formula	space group	theory	net magnetization [μB per atom]
AlCuGeSe4	No. 82	r2SCAN+rVV10	0.00